{"formula": "amorphous Si64Al36 oxynitride with 27% N", "xc": "a learned potential", "density [g/cm³]": 2.674, "number density [atoms/nm³]": 79.903, "mean coordination of the cations": 4.093}
{"formula": "amorphous Hf52Nb31Ta17 oxide", "xc": "r²SCAN+rVV10", "remark": "a learned potential made the glass", "density [g/cm³]": 7.283, "Young's modulus [GPa]": 106.508, "mean coordination of the cations": 5.962, "mean bond length [Å]": 2.037, "formation energy [eV/atom]": -3.292}
{"formula": "a-Sn0.56Ga0.22Zn0.13In0.09O1.715", "xc": "r²SCAN+rVV10", "remark": "a learned potential made the glass", "density [g/cm³]": 6.300, "Young's modulus [GPa]": 123.194, "mean coordination of the cations": 5.464, "mean bond length [Å]": 2.039, "formation energy [eV/atom]": -1.783}
{"formula": "YGaCO", "sg": "No. 166", "xc": "DFT-HSE06", "density [g/cm³]": 5.702, "mean distance to the nearest neighbour [Å]": 2.091, "lattice constant a [Å]": 3.468, "lattice constant c [Å]": 31.31, "mean distance from the Y site to its 6 nearest neighbours [Å]": 2.399}